First-principles data

## Mn3Al in Pmmm
DFT (r2SCAN) results
E_above_hull: 43 meV atom⁻¹
cohesive energy: 3.46 eV/atom
Fermi-level density of states: 0.46 per eV per atom
bare Sommerfeld coefficient: 4.36 mJ/(mol K²)
ρ: 5.73 g/cm³

## Sr2Ca2Bi2O in I4/mmm
r²SCAN+rVV10 results
phonon contribution to the entropy (T = 50 K): 39.2 J/(mol K)
phonon contribution to the entropy (T = 100 K): 107.1 J/(mol K)
phonon contribution to the entropy (T = 200 K): 205.1 J/(mol K)
phonon contribution to the entropy (T = 298 K): 270.2 J/(mol K)
phonon contribution to the entropy (T = 600 K): 388.5 J/(mol K)
phonon contribution to the entropy (T = 1000 K): 477.4 J/(mol K)

## SrFeGa3 in Pm-3m
DFT (r2SCAN) results
E_above_hull: 154 meV atom⁻¹
cohesive energy: 3.28 eV/atom
Fermi-level density of states: 0.45 per eV per atom
bare Sommerfeld coefficient: 5.35 mJ/(mol K²)
ρ: 5.81 g/cm³

## 2H-niobium(IV) sulfide (NbS2) in P6_3/mmc
r²SCAN+rVV10 results
constant-volume heat capacity at 50 K: 9.9 J/(mol K)
constant-volume heat capacity at 100 K: 30.6 J/(mol K)
constant-volume heat capacity at 200 K: 56.4 J/(mol K)
constant-volume heat capacity at 298 K: 65.4 J/(mol K)
constant-volume heat capacity at 600 K: 72.3 J/(mol K)
constant-volume heat capacity at 1000 K: 73.8 J/(mol K)